First-principles data

Task: estimate the r²SCAN result for MoAl3 (C2/m).
Answer: unit-cell volume 479.0 Å³ and number of formula units Z 8

Q: What does GGA-PBEsol give for FrScSe2 (P63/mmc)?
A: The unit-cell volume is 230.0 Å³, the number of atoms in the cell is 8 and the volume per atom is 28.75 Å³.

Q: What does MACE-MPA-0 (machine-learned potential) give for TiGe3O8 (Immm)?
A: The unit-cell volume (24 atoms) is 239.1 Å³.

Q: What does r2SCAN+rVV10 give for SrSiN2 (P21/c)?
A: The unit-cell volume (Z = 4) is 218.1 Å³.

Task: estimate the r2SCAN+rVV10 result for Sb2Te3 (Pnma).
Answer: unit-cell volume 673.6 Å³ and number of formula units Z 4

Task: estimate the RPBE result for rock salt HoN.
Answer: unit-cell volume 118.6 Å³, number of formula units Z 4 and volume per atom 14.82 Å³

Task: estimate the PET-OMat-S (machine-learned potential) result for Cr4In (I4/m) (remark: not the ground state).
Answer: unit-cell volume 132.6 Å³ and number of formula units Z 2

Task: estimate the PET-OMat-S (machine-learned potential) result for LaCoGa2Bi (P4/mmm).
Answer: unit-cell volume (Z = 1) 116.1 Å³ and volume per atom 23.22 Å³

Q: What does MACE-MPA-0+D3(BJ) (machine-learned potential) give for Si2H2Cl4 (P21/c)?
A: The unit-cell volume is 389.8 Å³ and the number of atoms in the cell is 16.

Q: What does PET-MAD-S 1.6 (machine-learned potential) give for NbGaN2 (P3m1)?
A: The unit-cell volume is 49.15 Å³, the number of atoms in the cell is 4 and the volume per atom is 12.29 Å³.

Task: estimate the r²SCAN result for Y2MgZr (P4/mmm).
Answer: unit-cell volume (Z = 1) 112.2 Å³

Task: estimate the LDA result for HgZnSe2 (R3m).
Answer: unit-cell volume (hexagonal axes) 297.7 Å³ and number of atoms in the cell 12

Task: estimate the PET-OMat-S (machine-learned potential) result for spinel CuTi2S4.
Answer: unit-cell volume 1004 Å³, number of atoms in the cell 56 and volume per atom 17.93 Å³

Q: What does HSE give for AuSn (P21/m)?
A: The unit-cell volume (Z = 2) is 87.98 Å³.

Task: estimate the PET-OMat-S (machine-learned potential) result for KAgCl2 (R-3m).
Answer: unit-cell volume (hexagonal axes, 12 atoms) 472.0 Å³

Task: estimate the PET-OMat-S+D3(BJ) (machine-learned potential) result for Sb6SeTe8 (Cm).
Answer: unit-cell volume (Z = 2) 934.3 Å³

Task: estimate the PET-OMat-S (machine-learned potential) result for MgBC (P-6m2).
Answer: unit-cell volume 26.46 Å³, number of atoms in the cell 3 and volume per atom 8.820 Å³

Q: What does GGA-PBEsol give for ScNbO4 (C2/m)?
A: The unit-cell volume (Z = 4) is 326.3 Å³.

Q: What does r²SCAN give for NbW4Mo3 (Pmmm)?
A: The unit-cell volume is 128.2 Å³, the number of formula units Z is 1 and the volume per atom is 16.03 Å³.

Q: What does vdW-DF3-opt2 give for TaMo5 (Cmmm)?
A: The unit-cell volume (12 atoms) is 190.2 Å³ and the volume per atom is 15.85 Å³.

Q: What does r²SCAN give for Ca2PdAg (P21/m)?
A: The unit-cell volume (Z = 2) is 199.2 Å³.

Q: What does r²SCAN give for LaYP2 (R-3m)?
A: The unit-cell volume (hexagonal axes, 12 atoms) is 304.0 Å³ and the volume per atom is 25.33 Å³.

Task: estimate the GGA-PBEsol result for BeCdSSe (Pmc21).
Answer: unit-cell volume (Z = 2) 162.5 Å³

Task: estimate the LDA result for TaSnPtS6 (P3m1).
Answer: unit-cell volume 172.2 Å³ and number of formula units Z 1